Calculated properties

Formula & Space group & Method & Negative of the RPA specific enthalpy of formation [kJ/g] \\
\hline
GaV$_{3}$C$_{2}$ & P6$_{3}$/mmc & derived from the RPA on formation and cohesion (on r2SCAN's orbitals) & 1.321 \\